Computed values

AlInN2 (Pmc2_1) by DFT-PBEsol → unit cell volume 102.1 Å³, number of formula units Z 2, volume per atom 12.76 Å³
ordered Sn0.5Ge0.5Pb3 (P3m1) by DFT-PBEsol → unit cell volume (8 atoms) 303.0 Å³
Cd3ZnO4 (P-43m) by LDA+U → volume of the unit cell 114.4 Å³, number of atoms in the cell 8
BaCaPBr (R3m) by DFT-PBEsol → conventional cell volume (hexagonal axes, 12 atoms) 370.2 Å³
Al2NP (P3m1) by DFT-PBE → unit cell volume 61.07 Å³, number of formula units Z 1
CaCuFe4O8 (R3m) by DFT-PBE → conventional cell volume (hexagonal axes) 460.8 Å³, number of atoms in the cell 42, volume per atom 10.97 Å³
CsAuTeSe2 (C2/c) by DFT-PBEsol → volume of the conventional unit cell 636.7 Å³, number of formula units Z 4
Li2Cr2O7 (P-3) by r2SCAN+rVV10 → conventional cell volume (Z = 2) 240.2 Å³